First-principles data

monoclinic TiSi₂O₆ (space group C2/c, monoclinic) was studied in HSE06 hybrid DFT (remark: with a line 71% as strong at 359 cm⁻¹), where its position of the strongest Raman peak above 50 cm⁻¹ (HSE06) equals 501 1/cm.